DFT results

Pt4Ru [No. 166]; MACE-MPA-0 (machine-learned potential); cell volume per atom: 15.3 Å3/atom
NiIrSbO6 [P42nm], at 300 K; r²SCAN+U; 50% thermal conductivity accumulation frequency: 80 1/cm; 90% thermal conductivity accumulation frequency: 155 1/cm
ZrAu3Zn2 [P-3m1]; r²SCAN; E_f: -0.39 eV per atom
cubic CrSr2SbO6; r²SCAN+U; average spin moment ms per Cr site including the moments it induces: 3 μB